DFT results

We ran DFT-r2SCAN on Y$_{8}$CoAl$_{3}$ (P6$_{3}$mc) and found that its bulk over shear modulus is 1.63, its longitudinal sound speed is 4.69 km/s, its transverse sound speed is 2.73 km/s, its mean sound speed is 3.02 km/s, its Debye temperature is 304 K and its minimum lattice thermal conductivity is 0.64 W/(m K). When Fe2Pd3Ni3 (Pmmm) is calculated with DFT-PBEsol (remark: without LO-TO splitting), the highest zone-center phonon frequency is 255 cm⁻¹. When K$_{2}$LiCrSe$_{4}$ (Fddd) is calculated with r2SCAN+rVV10, the quadrupole coupling size (Li) is 0.042 MHz, the highest NQR line (Li) is 0.021 MHz, the field gradient Vzz (Cr) is 4.39 ×10²¹ V/m², the field gradient's asymmetry (Cr) is 0.77, the quadrupole coupling size (Cr) is 15.9 MHz and the highest NQR line (Cr) is 8.71 MHz. When Mg$_{16}$MnAl$_{12}$ (R3m) is calculated with DFT-r2SCAN, the formation energy is -0.01 eV per atom. When L12 MnNi$_{3}$ (-2% uniaxial strain along [001]) is calculated with MEAM (force field), the lowest optical phonon at the zone centre (negative if imaginary) is 205.9 cm⁻¹. When hole carriers in Y$_{2}$CdGe$_{2}$ (P4/mbm) is calculated with r2SCAN + SOC (remark: The undoped crystal's own electrons and holes change the coefficient by 10 μV/K or more up to 10²¹ per cm³ at 300 K, up to 10²¹ at 600 K and up to 10²¹ at 900 K, and the second set's often at heavier doping and lower temperature too. Those values, of which some even have their sign reversed, hang on the overlap, and on giving electrons and holes the same relaxation time. r2SCAN can close a real gap. HSE06 gives these bands no gap), the Seebeck coefficient at 600 K (doping 1e+18 per cm³) is 1 μV/K, the Seebeck coefficient at 600 K (doping 1e+19 per cm³) is 1 μV/K, the Seebeck coefficient at 600 K (doping 1e+20 per cm³) is 1 μV/K and the Seebeck coefficient at 600 K (doping 1e+21 per cm³) is 3 μV/K. We ran HSE06 + SOC on HfZrTiPd4As4 (Pm) and found that its undoped conductivity over relaxation time (third, 300 K) is 8.2 ×10¹⁸ per Ω m s, its undoped conductivity over relaxation time (third, 600 K) is 9.2 ×10¹⁸ per Ω m s and its undoped conductivity over relaxation time (third, 900 K) is 11 ×10¹⁸ per Ω m s. We ran r2SCAN+D3(BJ) on C$_{18}$H$_{16}$N$_{2}$O$_{4}$ (P$\bar{1}$) (-3% biaxial strain in the (100) plane) (remark: doubtful) and found that its hole mass (harmonic mean over directions) is 4.265 m_e. We ran DFT-r2SCAN on the praseodymium palladium oxide PrPd2O4 (I41/a) and found that its states at the Fermi level is 0.55 per eV per atom. We ran r2SCAN+rVV10 on C16H16CdO10S (C2) and found that its distance to the next valence band is 0.50 eV. When hole carriers in melilite-type Na$_{2}$ZnV$_{2}$O$_{7}$ is calculated with r2SCAN + SOC, the Seebeck coefficient at 300 K (doping 1e+18 per cm³) is 696 μV/K, the Seebeck coefficient at 300 K (doping 1e+19 per cm³) is 498 μV/K, the Seebeck coefficient at 300 K (doping 1e+20 per cm³) is 301 μV/K and the Seebeck coefficient at 300 K (doping 1e+21 per cm³) is 119 μV/K. When NiAgRu$_{3}$ (Cm) is calculated with MACE-MPA-0 (machine-learned potential), the shear modulus (Hill average) is 86.35 GPa, the Young's modulus (Hill average) is 225.8 GPa, the Poisson's ratio (Hill average) is 0.308, the longitudinal speed of sound in a polycrystal is 5.297 km/s, the transverse speed of sound in a polycrystal is 2.792 km/s and the elastic Debye temperature is 384.8 K. We ran DFT-r2SCAN on Sr$_{2}$PtInO$_{6}$ (Fm$\bar{3}$m) and found that its states at Fermi level with spin-orbit coupling is 0.39 per eV per atom. When VTeSe (P2/m) is calculated with r2SCAN+D3(BJ), the net magnetic moment is 0.40 μB per atom. We ran r2SCAN+U on Mg2CrWO6 (P21/c) and found that its Curie temperature is 102 K, its mean field temperature is 149 K, its Curie Weiss temperature is 92 K, its magnon bandwidth is 101 meV, its spin wave stiffness is 88 meV Å² and its exchange stiffness is 1.4 pJ/m. We ran r2SCAN+rVV10 on Pd$_{3}$Te$_{2}$ (010) (Cmcm)/CaHBr (001) (P4/nmm) and found that its shortest distance across is 3.19 Å and its interface dipole is 0.51 eV. We ran DFT-r2SCAN on MgCoSi$_{2}$ (Cmcm) and found that its density is 3.98 g/cm³, its energy above competing phases is 125 meV/atom, its cohesive energy is 4.16 eV/atom and its states at Fermi level is 0.40 per eV per atom. When Sr$_{6}$Pd$_{2}$Cu (C2/m) is calculated with r2SCAN+rVV10, the shear modulus is 8.3 GPa, the Young's modulus is 21.7 GPa, the Poisson ratio is 0.31, the density is 3.80 g/cm³, the hydrostatic bulk modulus is 18.3 GPa and the universal anisotropy index is 0.28. We ran DFT-r2SCAN on MgRhPt$_{2}$ (Cmmm) and found that its elastic constant (C44) is 138 GPa, its elastic constant (C55) is 75.0 GPa and its elastic constant (C66) is 126 GPa. We ran DFT-r2SCAN on Rb$_{3}$KHg$_{2}$F$_{9}$ (P$\bar{3}$m1) and found that its net magnetic moment is 0.07 μB per atom. We ran PET-MAD-S 1.6 (machine-learned potential) on RhPdAs (P4/nmm) and found that its bulk modulus is 157 GPa. When RbLiSnCl$_{6}$ (P312) is calculated with DFT-PBEsol, the mean electron effective mass is 0.97 electron masses. When Y6Ru5Cu (Cmmm) is calculated with DFT-r2SCAN, the permittivity at 633 nm (ε1) is -2.9 and the permittivity at 633 nm (ε2) is 13. We ran r2SCAN+rVV10 on Sn$_{3}$SiO$_{5}$ (C2) and found that its density is 5.48 g/cm³, its energy above competing phases is 44 meV/atom and its cohesive energy is 5.22 eV/atom.